Task: estimate the DFT (PBE) result for TaGeSi (space group I4mm).
Answer: unit cell volume 93.80 Å³ and number of formula units Z 2

Task: estimate the MACE-MPA-0 (machine-learned potential) result for SrTiO3 (strontium titanium oxide) (space group P4mm).
Answer: unit cell volume 61.72 Å³ and number of formula units Z 1